{"formula": "CrPSe2S2", "sg": "No. 12", "case": "at 600 K", "xc": "r²SCAN+rVV10", "frequency below which heat is carried (50%) [cm-1]": 42, "frequency below which heat is carried (90%) [cm-1]": 83}
{"formula": "Cs2HgSe2", "sg": "No. 55", "case": "at 300 K", "xc": "r²SCAN+rVV10", "frequency below which heat is carried (50%) [cm-1]": 21, "frequency below which heat is carried (90%) [cm-1]": 57}